DFT results

With DFT-r2SCAN, we obtain for orthorhombic Li$_2$PbCdF$_8$ (No. 65) a field gradient Vzz (Cd) of -14.9 ×10²¹ V/m² and a field gradient's asymmetry (Cd) of 0.73. Calculations on Sc2ZrSe (Cmcm) with DFT-r2SCAN yield a field gradient Vzz (Sc) of 1.07 ×10²¹ V/m², a field gradient's asymmetry (Sc) of 0.43, a quadrupole coupling size (Sc) of 5.68 MHz, a highest NQR line (Sc) of 1.19 MHz, a field gradient Vzz (Zr) of 9.67 ×10²¹ V/m² and a field gradient's asymmetry (Zr) of 0.59. With DFT-r2SCAN, we obtain for orthorhombic Sr$_3$ZnAl$_4$ (No. 59) a field gradient Vzz (Zn) of 5.24 ×10²¹ V/m², a field gradient's asymmetry (Zn) of 0.78, a quadrupole coupling size (Zn) of 15.5 MHz and a highest NQR line (Zn) of 4.24 MHz. Calculations on HgInCl (I4/mmm) with r²SCAN+rVV10 yield a field gradient Vzz (In) of -6.81 ×10²¹ V/m², a field gradient's asymmetry (In) of 0.00, a quadrupole coupling size (In) of 127 MHz, a highest NQR line (In) of 21.2 MHz, a field gradient Vzz (Cl) of 0.24 ×10²¹ V/m² and a field gradient's asymmetry (Cl) of 0.00. Calculations on orthorhombic CaLaCuS$_3$ (No. 62) with DFT-r2SCAN yield a field gradient Vzz (Ca) of 1.14 ×10²¹ V/m², a field gradient's asymmetry (Ca) of 0.65, a quadrupole coupling size (Ca) of 1.13 MHz, a highest NQR line (Ca) of 0.231 MHz, a field gradient Vzz (La) of -4.87 ×10²¹ V/m² and a field gradient's asymmetry (La) of 0.69. With DFT-r2SCAN, we obtain for monoclinic ZrSiSb$_2$ (No. 6) a field gradient Vzz (Zr) of 2.65 ×10²¹ V/m², a field gradient's asymmetry (Zr) of 0.18, a quadrupole coupling size (Zr) of 11.3 MHz, a highest NQR line (Zr) of 3.36 MHz, a field gradient Vzz (Si) of 3.03 ×10²¹ V/m² and a field gradient's asymmetry (Si) of 0.96. Calculations on orthorhombic MgCd$_2$MnTe$_4$ (No. 25) with r²SCAN+rVV10 yield a field gradient Vzz (Mg) of 0.135 ×10²¹ V/m², a field gradient's asymmetry (Mg) of 0.35, a quadrupole coupling size (Mg) of 0.649 MHz, a highest NQR line (Mg) of 0.190 MHz, a field gradient Vzz (Cd) of -0.70 ×10²¹ V/m² and a field gradient's asymmetry (Cd) of 0.09. Calculations on orthorhombic Mg$_6$Pd$_5$Sb (No. 71) with DFT-r2SCAN yield a field gradient Vzz (Sb) of 7.66 ×10²¹ V/m², a field gradient's asymmetry (Sb) of 0.47, a quadrupole coupling size (Sb) of 101 MHz and a highest NQR line (Sb) of 29.0 MHz. With r²SCAN+rVV10, we obtain for C38H34N6O2 (P-1) a field gradient Vzz (O) of -16.8 ×10²¹ V/m², a field gradient's asymmetry (O) of 0.94, a quadrupole coupling size (O) of 10.4 MHz and a highest NQR line (O) of 2.78 MHz. Calculations on tetragonal MnNi$_9$Cu$_2$ (No. 123) with DFT-r2SCAN yield a field gradient Vzz (Mn) of -0.33 ×10²¹ V/m², a field gradient's asymmetry (Mn) of 0.00, a quadrupole coupling size (Mn) of 2.66 MHz, a highest NQR line (Mn) of 0.798 MHz and a field gradient Vzz (Cu) of 0.04 ×10²¹ V/m². Calculations on cubic Ba$_2$AgTaO$_6$ (No. 225) with DFT-r2SCAN yield a field gradient Vzz (Ta) of -0.33 ×10²¹ V/m², a field gradient's asymmetry (Ta) of 0.00, a quadrupole coupling size (Ta) of 25.5 MHz, a highest NQR line (Ta) of 5.47 MHz, a field gradient Vzz (O) of 8.30 ×10²¹ V/m² and a field gradient's asymmetry (O) of 0.00. Calculations on orthorhombic Rb$_2$MgSiS$_4$ (No. 70) with r²SCAN+rVV10 yield a field gradient Vzz (Rb) of 5.12 ×10²¹ V/m², a field gradient's asymmetry (Rb) of 0.55, a quadrupole coupling size (Rb) of 16.5 MHz, a highest NQR line (Rb) of 8.67 MHz, a field gradient Vzz (Mg) of -0.95 ×10²¹ V/m² and a field gradient's asymmetry (Mg) of 0.40. Calculations on orthorhombic Cu$_5$AuGe (No. 65) with DFT-r2SCAN yield a field gradient Vzz (Ge) of 5.89 ×10²¹ V/m², a field gradient's asymmetry (Ge) of 0.18, a quadrupole coupling size (Ge) of 27.9 MHz and a highest NQR line (Ge) of 4.64 MHz. Calculations on monoclinic Li$_2$PaCoH$_8$ (No. 10) with DFT-r2SCAN yield a field gradient Vzz (Li) of 0.06 ×10²¹ V/m², a field gradient's asymmetry (Li) of 0.40, a quadrupole coupling size (Li) of 0.061 MHz, a highest NQR line (Li) of 0.031 MHz, a field gradient Vzz (Co) of 4.88 ×10²¹ V/m² and a field gradient's asymmetry (Co) of 0.02. Calculations on trigonal Np$_2$H$_2$SeS (No. 164) with DFT-r2SCAN yield a field gradient Vzz (H) of -0.48 ×10²¹ V/m², a field gradient's asymmetry (H) of 0.00, a quadrupole coupling size (H) of 0.033 MHz, a highest NQR line (H) of 0.025 MHz, a field gradient Vzz (Se) of 4.38 ×10²¹ V/m² and a field gradient's asymmetry (Se) of 0.00. With r²SCAN+U, we obtain for Sr3LaTi4O12 (Amm2) a field gradient Vzz (La) of -7.92 ×10²¹ V/m², a field gradient's asymmetry (La) of 0.24, a quadrupole coupling size (La) of 39.4 MHz and a highest NQR line (La) of 8.40 MHz. With r²SCAN+rVV10, we obtain for monoclinic Rb$_3$Ta$_2$AsS$_{11}$ (No. 9) a field gradient Vzz (As) of -19.2 ×10²¹ V/m², a field gradient's asymmetry (As) of 0.42, a quadrupole coupling size (As) of 145 MHz and a highest NQR line (As) of 74.4 MHz. With DFT-r2SCAN, we obtain for monoclinic La$_5$B$_2$N$_6$ (No. 12) a field gradient Vzz (B) of 2.23 ×10²¹ V/m², a field gradient's asymmetry (B) of 0.08, a quadrupole coupling size (B) of 2.19 MHz and a highest NQR line (B) of 1.10 MHz. Calculations on Y2Sc2C (P-3m1) with DFT-r2SCAN yield a field gradient Vzz (C) of 0.49 ×10²¹ V/m² and a field gradient's asymmetry (C) of 0.00. Calculations on Ca2PtAu3Al4 (P-4m2) with DFT-r2SCAN yield a field gradient Vzz (Ca) of 0.77 ×10²¹ V/m², a field gradient's asymmetry (Ca) of 0.27, a quadrupole coupling size (Ca) of 0.759 MHz and a highest NQR line (Ca) of 0.162 MHz. With r²SCAN+U+rVV10, we obtain for MnS2O6F2 (P-3) a field gradient Vzz (Mn) of -0.156 ×10²¹ V/m², a field gradient's asymmetry (Mn) of 0.00, a quadrupole coupling size (Mn) of 1.25 MHz, a highest NQR line (Mn) of 0.374 MHz, a field gradient Vzz (S) of 8.02 ×10²¹ V/m² and a field gradient's asymmetry (S) of 0.00. Calculations on Zr2V2SnSi (P4mm) with DFT-r2SCAN yield a field gradient Vzz (V) of 0.32 ×10²¹ V/m², a field gradient's asymmetry (V) of 0.27, a quadrupole coupling size (V) of 0.403 MHz, a highest NQR line (V) of 0.086 MHz, a field gradient Vzz (Sn) of -0.42 ×10²¹ V/m² and a field gradient's asymmetry (Sn) of 0.00. Calculations on orthorhombic WCr$_5$ (No. 65) with DFT-r2SCAN yield a field gradient Vzz (W) of -10.6 ×10²¹ V/m² and a field gradient's asymmetry (W) of 0.18. With DFT-r2SCAN, we obtain for Mg2NiRh2PdZn2 (P-4m2) a field gradient Vzz (Zn) of -0.31 ×10²¹ V/m², a field gradient's asymmetry (Zn) of 0.86, a quadrupole coupling size (Zn) of 0.908 MHz and a highest NQR line (Zn) of 0.246 MHz. Calculations on tetragonal Y$_2$GeS (No. 141) with DFT-r2SCAN yield a field gradient Vzz (S) of 0.59 ×10²¹ V/m², a field gradient's asymmetry (S) of 0.00, a quadrupole coupling size (S) of 0.986 MHz and a highest NQR line (S) of 0.493 MHz. Calculations on triclinic Mo$_2$Ni$_5$Ir$_2$ (No. 2) with DFT-r2SCAN yield a field gradient Vzz (Mo) of 3.23 ×10²¹ V/m², a field gradient's asymmetry (Mo) of 0.98, a quadrupole coupling size (Mo) of 1.72 MHz and a highest NQR line (Mo) of 0.456 MHz. With DFT-r2SCAN, we obtain for orthorhombic Sc$_6$Mg$_5$Ag (No. 65) a field gradient Vzz (Ag) of -1.61 ×10²¹ V/m² and a field gradient's asymmetry (Ag) of 0.84. With DFT-r2SCAN, we obtain for orthorhombic Sc$_3$Rh$_2$Ge$_3$ (No. 63) a field gradient Vzz (Rh) of 5.34 ×10²¹ V/m² and a field gradient's asymmetry (Rh) of 0.72. With DFT-r2SCAN, we obtain for FePtSb4 (P2/m) a field gradient Vzz (Fe) of -10.1 ×10²¹ V/m² and a field gradient's asymmetry (Fe) of 0.57. With DFT-r2SCAN, we obtain for rhombohedral Ba$_2$La$_2$ZnW$_2$O$_{12}$ (No. 148) a field gradient Vzz (W) of 13.4 ×10²¹ V/m² and a field gradient's asymmetry (W) of 0.00. Calculations on monoclinic Y$_3$RhPt (No. 14) with DFT-r2SCAN yield a field gradient Vzz (Rh) of 7.05 ×10²¹ V/m² and a field gradient's asymmetry (Rh) of 0.97. With DFT-r2SCAN, we obtain for Ti5AlSn2 (I4/mcm) a field gradient Vzz (Al) of 0.59 ×10²¹ V/m², a field gradient's asymmetry (Al) of 0.00, a quadrupole coupling size (Al) of 2.09 MHz, a highest NQR line (Al) of 0.628 MHz, a field gradient Vzz (Sn) of 8.93 ×10²¹ V/m² and a field gradient's asymmetry (Sn) of 0.76.